Calculated properties

According to AMSET without the carriers' screening of phonons (r²SCAN's bands fitted to HSE06's, with spin-orbit coupling), AgCuSiTe3 (Cc) (temperature: 300, bands: hse06, carriers: holes, doping: 19) has a Seebeck coefficient calculated with AMSET at 300 K and a hole concentration of 10¹⁹ cm⁻³ of 178 μV K⁻¹, an AMSET power factor S²σ at optimal hole doping at 300 K of 10.4 μW/(cm K²), a peak thermoelectric power factor (PF) for holes along the most favorable axis calculated with AMSET at 300 K of 19.1 μW/(cm K²), a ratio of the maximum p-type power factor along the best axis to the worst-axis power factor at the same carrier concentration (AMSET, 300 K) of 4.4 and a peak p-type ZT at 300 K with an assumed lattice thermal conductivity of 0.27.